Calculated properties

Crystal & Space group & Case & Functional & Result \\
\hline
(103) Ca3PdAg2 surface & P4/mmm & Ca3PdAg2-terminated, with Ca3PdAg2 beneath & r2SCAN & work function Φ 2.86 eV \\
Mn2AlCr3Se8 & R-3m & 300 K & r2SCAN & median mean free path of heat-carrying phonons 100 nm; median phonon group velocity (heat-carrying modes) 2.4 km/s; thermal-conductivity-weighted median phonon lifetime 37 ps \\
Sr2Ni2Ga3 & C2/m & - & r2SCAN & density of states at the Fermi level 0.43 per eV per atom \\
Y2Pt4InSi3 & P-4m2 & - & r2SCAN & real part of the relative permittivity at 633 nm -1.7; imaginary dielectric function ε2(633 nm) 11 \\